Computed values

Formula, Space group, Theory, Remark, Result
Ca3PdCu intermetallic, "P2_1/m, no. 11", DFT-PBEsol, -, unit cell volume 250.1 Å³; number of formula units Z 2
Heusler TiFe2Sn, -, DFT-PBEsol, -, unit cell volume 212.5 Å³; number of atoms in the cell 16
sodium indium titanium fluoride NaInTiF6, "P312, no. 149", MS-B86bl, -, unit cell volume 170.1 Å³; number of formula units Z 1
HfSnGe2O8, Pmmm, DFT-PBEsol, -, unit cell volume 130.6 Å³; number of atoms in the cell 12
tungsten tantalum silicide WTaSi2, "P-6m2, no. 187", DFT (LDA), -, unit cell volume (4 atoms) 59.57 Å³; volume per atom 14.89 Å³
Zn2PF, "P-6m2, no. 187", r2SCAN+D3(BJ), -, unit cell volume (4 atoms) 65.42 Å³
sodium zinc indium sulfide NaZnInS3, "R3m, no. 160", DFT (r2SCAN), -, "unit cell volume (hexagonal axes, Z = 3) 369.7 Å³"
FeCo5 intermetallic, "P-62m, no. 189", MEAM (force field), -, unit cell volume 67.29 Å³; number of atoms in the cell 6
CsCl-type HfPt, -, MACE-MPA-0 (machine-learned potential), -, unit cell volume 37.05 Å³; number of atoms in the cell 2; volume per atom 18.53 Å³
magnesium indium oxide MgIn2O4, "I4/mmm, no. 139", DFT-PBE, -, unit cell volume 168.0 Å³; number of atoms in the cell 14
calcium lanthanum germanide Ca3LaGe8, "P-4m2, no. 115", DFT-PBE, -, unit cell volume (12 atoms) 291.7 Å³
IrRh6In intermetallic, "P4/mmm, no. 123", DFT (r2SCAN), -, unit cell volume 115.6 Å³; number of atoms in the cell 8
C2H3AgClN, "P2_1/m, no. 11", r2SCAN+D3(BJ), -, unit cell volume 211.2 Å³; number of atoms in the cell 16; volume per atom 13.20 Å³
Ba2ZrPbO6, P4/mmm, DFT-PBE, -, unit cell volume 157.7 Å³; number of formula units Z 1
VWTaRu intermetallic, "F-43m, no. 216", DFT (LDA), -, unit cell volume (16 atoms) 232.1 Å³
o-P2O5, -, r2SCAN+rVV10, -, unit cell volume 687.1 Å³; number of atoms in the cell 56
Sr2TeF2, "I4/mmm, no. 139", r2SCAN+rVV10, -, unit cell volume (Z = 2) 224.4 Å³
Ba3Sr2CaO6, C2, rigid-ion Morse (force field), -, unit cell volume (24 atoms) 437.3 Å³
CsScGe2Br8, P-3, r2SCAN+rVV10, -, unit cell volume 385.9 Å³; number of atoms in the cell 12; volume per atom 32.16 Å³
Nb4BPTe2, P-3m1, SevenNet-l3i5 (machine-learned potential), -, unit cell volume (8 atoms) 146.8 Å³
magnesium zirconium iodide Mg2ZrI6, "P2_1/m, no. 11", r2SCAN+rVV10, -, unit cell volume (18 atoms) 605.0 Å³; volume per atom 33.61 Å³
thorium carbide ThC, "C2/m, no. 12", DFT (r2SCAN), -, unit cell volume 474.0 Å³; number of formula units Z 12
GeSi4C, "Imm2, no. 44", vdW-DF3-opt1, -, unit cell volume 205.9 Å³; number of formula units Z 2; volume per atom 17.16 Å³
HfZr2Co6Sn3 intermetallic, "Immm, no. 71", PET-OMat-S (machine-learned potential), -, unit cell volume 371.5 Å³; number of atoms in the cell 24; volume per atom 15.48 Å³
Ti3Mo intermetallic, "Cmcm, no. 63", DFT-PBEsol, -, unit cell volume (Z = 4) 255.2 Å³
Re2Co2Pd2GaAl, P-4m2, r2SCAN+rVV10, -, unit cell volume 107.9 Å³; number of formula units Z 1
calcium mercury fluoride CaHgF4, "Cmmm, no. 65", DFT-PBEsol, -, unit cell volume 195.3 Å³; number of formula units Z 2; volume per atom 16.28 Å³
Sc4AlInN6, C2/m, DFT-PBEsol, -, unit cell volume (24 atoms) 263.5 Å³
strontium gold phosphide SrAuP, "I-4m2, no. 119", DFT-PBEsol, -, unit cell volume 271.1 Å³; number of atoms in the cell 12
La4Pd5Au2 intermetallic, "P2/m, no. 10", DFT (r2SCAN), -, unit cell volume 256.2 Å³; number of formula units Z 1
Mo4CrMn3, P4/mmm, DFT-PBEsol, doubtful, unit cell volume (8 atoms) 104.5 Å³; volume per atom 13.07 Å³
Cd4HgSSe4, R3m, r2SCAN+D4+SOC, -, unit cell volume (hexagonal axes) 835.9 Å³; number of formula units Z 3